DFT results

NaBiS2 in R3m, R3m configuration, 55% heteroatomic pairs | r2SCANh (remark: doubtful: it includes the strain energy of another functional's geometry) | ΔE relative to the R3m ordered structure (40% unlike pairs) 18.36 meV per atom